Calculated properties

| Crystal | Symmetry | Functional | Bader charge on H [e] |
|---|---|---|---|
| Cs2RuH6Te | Cm | DFT (r2SCAN) | -0.23 |